The (101) surface of TiNiSi2 (space group P4/nmm) (9.8 Å film) was studied in DFT (PBEsol), where its density of states within about 0.2 eV of the Fermi level equals 0.724 states/eV per atom. Within r2SCAN+D3(BJ), AuCu2S2 (space group I4/mmm) is found to have a density of states within about 0.2 eV of the Fermi level of 0.193 states/eV per atom. The (110) surface of Hf3Si (space group I-4) (7.6 Å film) was studied in r2SCAN+D3(BJ)-ATM, where its density of states within about 0.2 eV of the Fermi level equals 0.894 states/eV per atom. MgPt6Si (space group P4/mmm) was studied in r2SCAN meta-GGA, where its density of states within about 0.2 eV of the Fermi level equals 0.610 states/eV per atom.